At the r²SCAN level, AgAlS4Si (space group I-4) shows a vibrational free energy at 50 K of 48 meV per atom, a vibrational free energy at 100 K of 45 meV per atom, a vibrational free energy at 200 K of 30 meV per atom, a vibrational free energy at 298 K of 5 meV per atom, a vibrational free energy at 600 K of -108 meV per atom and a vibrational free energy at 1000 K of -316 meV per atom. According to r²SCAN+rVV10, Cl8O2Se2Sn (space group C2/c) has a vibrational free energy at 50 K of 38 meV per atom, a vibrational free energy at 100 K of 33 meV per atom, a vibrational free energy at 200 K of 12 meV per atom, a vibrational free energy at 298 K of -20 meV per atom, a vibrational free energy at 600 K of -157 meV per atom and a vibrational free energy at 1000 K of -396 meV per atom. According to r²SCAN, Dy2O12W3 (space group C2/c) has a vibrational free energy at 50 K of 71 meV per atom, a vibrational free energy at 100 K of 69 meV per atom, a vibrational free energy at 200 K of 58 meV per atom, a vibrational free energy at 298 K of 40 meV per atom, a vibrational free energy at 600 K of -51 meV per atom and a vibrational free energy at 1000 K of -226 meV per atom. At the r²SCAN level, ordered Hf0.75Ti0.25O2 (space group P-1) shows a vibrational free energy at 50 K of 70 meV per atom, a vibrational free energy at 100 K of 68 meV per atom, a vibrational free energy at 200 K of 60 meV per atom, a vibrational free energy at 298 K of 45 meV per atom, a vibrational free energy at 600 K of -37 meV per atom and a vibrational free energy at 1000 K of -201 meV per atom. According to r²SCAN+U, AuCoO2 (space group R-3m) has a vibrational free energy at 50 K of 71 meV per atom, a vibrational free energy at 100 K of 70 meV per atom, a vibrational free energy at 200 K of 61 meV per atom, a vibrational free energy at 298 K of 45 meV per atom, a vibrational free energy at 600 K of -39 meV per atom and a vibrational free energy at 1000 K of -204 meV per atom. At the r²SCAN level, NdO8RbW2 (space group C2/c) shows a vibrational free energy at 50 K of 67 meV per atom, a vibrational free energy at 100 K of 64 meV per atom, a vibrational free energy at 200 K of 53 meV per atom, a vibrational free energy at 298 K of 34 meV per atom, a vibrational free energy at 600 K of -61 meV per atom and a vibrational free energy at 1000 K of -241 meV per atom. According to r²SCAN, L10 FePt (space group P4/mmm) has a vibrational free energy at 50 K of 28 meV per atom, a vibrational free energy at 100 K of 23 meV per atom, a vibrational free energy at 200 K of 3 meV per atom, a vibrational free energy at 298 K of -29 meV per atom, a vibrational free energy at 600 K of -170 meV per atom and a vibrational free energy at 1000 K of -417 meV per atom. At the r²SCAN+rVV10 level, SSb2Se2 (space group R-3m) shows a vibrational free energy at 50 K of 21 meV per atom, a vibrational free energy at 100 K of 14 meV per atom, a vibrational free energy at 200 K of -13 meV per atom, a vibrational free energy at 298 K of -52 meV per atom, a vibrational free energy at 600 K of -214 meV per atom and a vibrational free energy at 1000 K of -490 meV per atom. According to r²SCAN+rVV10, AlBa2InTe5 (space group Cmc21) has a vibrational free energy at 50 K of 19 meV per atom, a vibrational free energy at 100 K of 10 meV per atom, a vibrational free energy at 200 K of -20 meV per atom, a vibrational free energy at 298 K of -63 meV per atom, a vibrational free energy at 600 K of -237 meV per atom and a vibrational free energy at 1000 K of -527 meV per atom. According to r²SCAN, FrLaF4 (space group Pnma) has a vibrational free energy at 50 K of 34 meV per atom, a vibrational free energy at 100 K of 30 meV per atom, a vibrational free energy at 200 K of 11 meV per atom, a vibrational free energy at 298 K of -18 meV per atom, a vibrational free energy at 600 K of -150 meV per atom and a vibrational free energy at 1000 K of -383 meV per atom. At the r²SCAN level, GaIr2Nb2Sb (space group I-42d) shows a vibrational free energy at 50 K of 32 meV per atom, a vibrational free energy at 100 K of 29 meV per atom, a vibrational free energy at 200 K of 11 meV per atom, a vibrational free energy at 298 K of -17 meV per atom, a vibrational free energy at 600 K of -146 meV per atom and a vibrational free energy at 1000 K of -376 meV per atom. At the r²SCAN level, Al3NdO8Pb2 (space group Pn-3m) shows a vibrational free energy at 50 K of 69 meV per atom, a vibrational free energy at 100 K of 66 meV per atom, a vibrational free energy at 200 K of 54 meV per atom, a vibrational free energy at 298 K of 34 meV per atom, a vibrational free energy at 600 K of -62 meV per atom and a vibrational free energy at 1000 K of -244 meV per atom. According to r²SCAN+rVV10, SrTeO3·H2O (space group P21/c) has a vibrational free energy at 50 K of 121 meV per atom, a vibrational free energy at 100 K of 119 meV per atom, a vibrational free energy at 200 K of 108 meV per atom, a vibrational free energy at 298 K of 90 meV per atom, a vibrational free energy at 600 K of 5 meV per atom and a vibrational free energy at 1000 K of -157 meV per atom. At the r²SCAN level, Au2F8Sr (space group I422) shows a vibrational free energy at 50 K of 48 meV per atom, a vibrational free energy at 100 K of 44 meV per atom, a vibrational free energy at 200 K of 27 meV per atom, a vibrational free energy at 298 K of 1 meV per atom, a vibrational free energy at 600 K of -118 meV per atom and a vibrational free energy at 1000 K of -332 meV per atom. At the r²SCAN+U level, CrDyO6Te (space group P-31c) shows a vibrational free energy at 50 K of 73 meV per atom, a vibrational free energy at 100 K of 72 meV per atom, a vibrational free energy at 200 K of 64 meV per atom, a vibrational free energy at 298 K of 50 meV per atom, a vibrational free energy at 600 K of -29 meV per atom and a vibrational free energy at 1000 K of -188 meV per atom. According to r²SCAN, Sr2MnZrS5 (space group Cmc21) has a vibrational free energy at 50 K of 34 meV per atom, a vibrational free energy at 100 K of 30 meV per atom, a vibrational free energy at 200 K of 12 meV per atom, a vibrational free energy at 298 K of -17 meV per atom, a vibrational free energy at 600 K of -147 meV per atom and a vibrational free energy at 1000 K of -379 meV per atom. At the r²SCAN level, Ruddlesden–Popper O7Ru2Sr3 (space group Ccce) shows a vibrational free energy at 50 K of 54 meV per atom, a vibrational free energy at 100 K of 52 meV per atom, a vibrational free energy at 200 K of 40 meV per atom, a vibrational free energy at 298 K of 20 meV per atom, a vibrational free energy at 600 K of -81 meV per atom and a vibrational free energy at 1000 K of -271 meV per atom. According to r²SCAN+rVV10, Cl6Cs4Pb (space group R-3c) has a vibrational free energy at 50 K of 15 meV per atom, a vibrational free energy at 100 K of 6 meV per atom, a vibrational free energy at 200 K of -28 meV per atom, a vibrational free energy at 298 K of -74 meV per atom, a vibrational free energy at 600 K of -258 meV per atom and a vibrational free energy at 1000 K of -562 meV per atom. According to r²SCAN, half-Heusler FeTeTi has a vibrational free energy at 50 K of 40 meV per atom, a vibrational free energy at 100 K of 38 meV per atom, a vibrational free energy at 200 K of 25 meV per atom, a vibrational free energy at 298 K of 2 meV per atom, a vibrational free energy at 600 K of -110 meV per atom and a vibrational free energy at 1000 K of -318 meV per atom. At the r²SCAN level, Ru3W (space group P-6m2) shows a vibrational free energy at 50 K of 31 meV per atom, a vibrational free energy at 100 K of 28 meV per atom, a vibrational free energy at 200 K of 11 meV per atom, a vibrational free energy at 298 K of -18 meV per atom, a vibrational free energy at 600 K of -147 meV per atom and a vibrational free energy at 1000 K of -379 meV per atom. According to r²SCAN+rVV10, H3N (space group P213) has a vibrational free energy at 50 K of 257 meV per atom, a vibrational free energy at 100 K of 256 meV per atom, a vibrational free energy at 200 K of 250 meV per atom, a vibrational free energy at 298 K of 240 meV per atom, a vibrational free energy at 600 K of 188 meV per atom and a vibrational free energy at 1000 K of 85 meV per atom. At the r²SCAN level, SrCaGa4O8 (space group Imm2) shows a vibrational free energy at 50 K of 65 meV per atom, a vibrational free energy at 100 K of 63 meV per atom, a vibrational free energy at 200 K of 52 meV per atom, a vibrational free energy at 298 K of 33 meV per atom, a vibrational free energy at 600 K of -60 meV per atom and a vibrational free energy at 1000 K of -239 meV per atom. According to r²SCAN, bcc Cr has a vibrational free energy at 50 K of 44 meV per atom, a vibrational free energy at 100 K of 43 meV per atom, a vibrational free energy at 200 K of 32 meV per atom, a vibrational free energy at 298 K of 12 meV per atom, a vibrational free energy at 600 K of -90 meV per atom and a vibrational free energy at 1000 K of -284 meV per atom. At the r²SCAN level, BaGe4N7Y (space group P63mc) shows a vibrational free energy at 50 K of 73 meV per atom, a vibrational free energy at 100 K of 72 meV per atom, a vibrational free energy at 200 K of 63 meV per atom, a vibrational free energy at 298 K of 47 meV per atom, a vibrational free energy at 600 K of -37 meV per atom and a vibrational free energy at 1000 K of -203 meV per atom.